DFT results

rVV10 gives alpha-arsenic ([11̄00] axis strained by +2%, remaining dimensions unchanged) a lowest zone-center optical phonon frequency (negative if imaginary) of 169.2 cm-1.
r2SCAN+D3(BJ) gives CsH₂I (Pmmn) a lowest zone-center optical phonon frequency (negative if imaginary) of -187.2 cm-1, a mean high-frequency relative permittivity of 2.708 and a zero-frequency electronic refractive index (directional average) of 1.645.
SevenNet-0 (machine-learned potential) gives HfTiFe4 (F-43m) a lowest zone-center optical phonon frequency (negative if imaginary) of 106.5 cm-1.
HSE06 predicts that Pt2Mo-type Ni₂V (Immm) (under biaxial strain of -0.8% in the (001) plane) has a lowest zone-center optical phonon frequency (negative if imaginary) of 189.5 cm-1.
r²SCAN gives CuNiN (P4/nmm) (12 GPa) (remark: doubtful) a lowest zone-center optical phonon frequency (negative if imaginary) of 105.1 cm-1.
PBEsol predicts that CdPb₃Se₄ (C2/m) has a lowest zone-center optical phonon frequency (negative if imaginary) of 47.70 cm-1.
r2SCAN+D3(BJ) predicts that Ga₂InTe₂Se (Cm) (under biaxial strain of +3% in the (001) plane) has a lowest zone-center optical phonon frequency (negative if imaginary) of 36.19 cm-1.
MACE-MPA-0 (machine-learned potential) predicts that NbHfO₄ (I4̄m2) has a lowest zone-center optical phonon frequency (negative if imaginary) of 77.06 cm-1.
r²SCAN gives Cs2Mg2AsSb (P4mm) a lowest zone-center optical phonon frequency (negative if imaginary) of 53.59 cm-1.
HISS gives Ta3Tl (P4/mmm) a lowest zone-center optical phonon frequency (negative if imaginary) of 114.2 cm-1.
HSE06 predicts that GeSn₄C (Cm) (1.5 GPa) has a lowest zone-center optical phonon frequency (negative if imaginary) of 34.76 cm-1.
PET-OMat-S (machine-learned potential) predicts that CuNi₂Ru (P6̄m2) (+1% (112̄0) biaxial strain, out-of-plane dimension fixed) has a lowest zone-center optical phonon frequency (negative if imaginary) of 85.40 cm-1.